Calculated properties

r²SCAN+rVV10 predicts that Ba4AsPCl2 (P2/m) has a P 3p PDOS per atom integrated over occupied states of 5.0, a centre of gravity of the occupied P 3p states with respect to the top of the valence band of -0.41 eV, a Cl 3p PDOS per atom integrated over occupied states of 5.8 and a centre of gravity of the occupied Cl 3p states with respect to the top of the valence band of -4.67 eV.
r²SCAN+rVV10 predicts that SnMgRb2Cl6 (Fm-3m, No. 225) has a Rb 4p PDOS per atom integrated over occupied states of 6.0, a centre of gravity of the occupied Rb 4p states with respect to the top of the valence band of -10.21 eV, a Sn 5s PDOS per atom integrated over occupied states of 1.9, a centre of gravity of the occupied Sn 5s states with respect to the top of the valence band of -4.33 eV, a Sn 5p PDOS per atom integrated over occupied states of 1.3 and a Cl 3p PDOS per atom integrated over occupied states of 5.7.
r2SCAN gives Hf5CoSn3 (P63/mcm) a Hf 5d PDOS per atom integrated over occupied states of 3.2, a hafnium 5d band centre (filled states only, Fermi level at zero) of -2.04 eV, a Co 3d PDOS per atom integrated over occupied states of 7.8, a cobalt 3d band centre (filled states only, Fermi level at zero) of -2.47 eV, a Sn 5s PDOS per atom integrated over occupied states of 1.3 and a tin 5s band centre (filled states only, Fermi level at zero) of -8.08 eV.
r²SCAN+rVV10 gives C12H10Cl2N2S2 (Cc) a C 2p PDOS per atom integrated over occupied states of 2.7, a centre of gravity of the occupied C 2p states with respect to the top of the valence band of -5.29 eV, a H 1s PDOS per atom integrated over occupied states of 0.6, a centre of gravity of the occupied H 1s states with respect to the top of the valence band of -6.81 eV, a N 2p PDOS per atom integrated over occupied states of 4.0 and a centre of gravity of the occupied N 2p states with respect to the top of the valence band of -5.75 eV.